Computed values

crystal; space group; method; elastic Debye temperature [K]
Ir₂Pb₅; C2/c, no. 15; DFT-PBEsol; 150.8
AuAg₄; Immm, no. 71; DFT-PBEsol; 221.0
Mg₂YAg; F-43m, no. 216; DFT-PBEsol; 277.7
ordered Rb₀.₅K₀.₅ScS₂; P-6m2, no. 187; DFT-PBEsol; 376.1